DFT results

Crystal	Symmetry	Theory	Magnetic moment [μB/formula unit]
Na2AlRhO4	C2/m	r2SCAN	0.00